First-principles data

r2SCAN run on LaPdSbO6 in P312, trigonal finished: ΔE(VB1–VB2) = 0.02 eV
r2SCAN+rVV10 run on barium gallium iodide (BaGa2I8) in C2/m, monoclinic finished: ΔE(VB1–VB2) = 0.00 eV
r2SCAN run on CuIn2S3Cl in R-3m, rhombohedral finished: ΔE(VB1–VB2) = 0.00 eV
r2SCAN+rVV10 run on Na3PrI6 in C2 finished: ΔE(VB1–VB2) = 0.00 eV
r2SCAN run on cadmium protactinium oxide (CdPa2O6) in Immm, orthorhombic finished: ΔE(VB1–VB2) = 0.28 eV
r2SCAN run on thallium magnesium tin oxide (Tl2MgSnO6) in R3, rhombohedral finished: ΔE(VB1–VB2) = 0.00 eV
r2SCAN run on sodium yttrium cadmium fluoride (NaYCdF6) in P3, trigonal finished: ΔE(VB1–VB2) = 0.00 eV
r2SCAN+rVV10 run on RbNaTeCl6 in P312, trigonal finished: ΔE(VB1–VB2) = 0.81 eV
r2SCAN run on yttrium zinc arsenide (YZn3As3) in Ama2, orthorhombic finished: ΔE(VB1–VB2) = 0.00 eV
r2SCAN+rVV10 run on C15H12O5 in P-1, triclinic finished: ΔE(VB1–VB2) = 0.05 eV
r2SCAN+rVV10 run on C14H10O2N2Cl2 in P-1, triclinic finished: ΔE(VB1–VB2) = 0.15 eV
r2SCAN run on magnesium zirconium sulfide (Mg6ZrS8) in Fm-3m, cubic finished: ΔE(VB1–VB2) = 0.00 eV
r2SCAN+rVV10 run on lanthanum gallium telluride (LaGaTe2) in R-3m, rhombohedral finished: ΔE(VB1–VB2) = 1.28 eV
r2SCAN+rVV10 run on potassium samarium holmium telluride (K3Sm2HoTe6) in C2/m, monoclinic finished: ΔE(VB1–VB2) = 0.00 eV
r2SCAN run on K2Au(HF2)F4 in P-1, triclinic finished: ΔE(VB1–VB2) = 0.03 eV
r2SCAN+rVV10 run on K2PtP2 in Cmcm finished: ΔE(VB1–VB2) = 1.09 eV
r2SCAN+rVV10 run on K2MgBeP2 in Ibam finished: ΔE(VB1–VB2) = 0.00 eV
r2SCAN+rVV10 run on Cs2Y2Te3Se in P3m1 finished: ΔE(VB1–VB2) = 0.00 eV
r2SCAN run on YCuS2 in P-421m finished: ΔE(VB1–VB2) = 0.00 eV
r2SCAN+rVV10 run on potassium indium antimonide (KInSb) in C2/m, monoclinic finished: ΔE(VB1–VB2) = 0.41 eV
r2SCAN+rVV10 run on Cs2RbK3H6 in C2/m finished: ΔE(VB1–VB2) = 0.07 eV
r2SCAN run on Ca3BeON2 in P4/mmm, tetragonal finished: ΔE(VB1–VB2) = 0.00 eV
r2SCAN+rVV10 run on C4H4N4O8 in P-1, triclinic finished: ΔE(VB1–VB2) = 0.00 eV
r2SCAN run on half-Heusler titanium cobalt antimonide finished: ΔE(VB1–VB2) = 0.00 eV